Simulation summary

r²SCAN predicts that tetragonal Pd₆PtBi in No. 123 has a 4d-projected local density of states at the Fermi level per eV per palladium atom of 0.89, a 5d-projected local density of states at the Fermi level per eV per platinum atom of 1.36, a 6s-projected local density of states at the Fermi level per eV per bismuth atom of 0.12 and a 6p-projected local density of states at the Fermi level per eV per bismuth atom of 0.25.
r²SCAN predicts that cubic IrNiCuAl in No. 216 (on the lattice of IrPtCuAl) has a magnetic moment of 0.0 Bohr magnetons per atom.
rMS-RPBEl predicts that the (100) surface of CoCrAs2 in Pmn21 (5.2 Å film) has an electronic density of states near the Fermi level (within about 0.4 eV) of 0.549 states/eV per atom, a DOS spin polarization near EF of 9.48 % and a max. atomic spin moment ms of 3.386 Bohr magnetons.
LDA gives rhombohedral ScAl₃ in No. 166 an electronic density of states near the Fermi level (within about 0.4 eV) of 0.345 states/eV per atom.
r²SCAN predicts that the Pb 4f core level of PX-phase PbTiO₃ (reference: lead, in space group 225) has a binding energy EB (E_VBM = 0) of 136.28 eV, a binding energy shift ΔEB of -0.62 eV, a ΔBE (initial-state contribution) of -2.18 eV and a screening correction to the initial-state core-level shift of 1.56 eV.
r²SCAN+rVV10 gives orthorhombic BaSr₂As₄ in No. 43 (at 300 K) a cubic force at classical thermal amplitudes (% of harmonic) of 21, a % of heat-carrying phonon scattering from 4ph processes of 5 and a percent of lattice heat conduction due to interband phonon tunneling of 10.
r²SCAN predicts that Oᵢ–P(Ge) in zinc-blende SiGe (an ordered alloy) has a charge-state transition level (1-/1+) referenced to the VBM of 0.70 eV.
When SnSe2 (P-3m1) is measured, the formation enthalpy is -124.7 kJ/mol (298 K). B3LYP predicts that 1T-SnSe₂ (remark: it relaxed far from the starting structure) has a heat of formation of -0.3 eV per atom.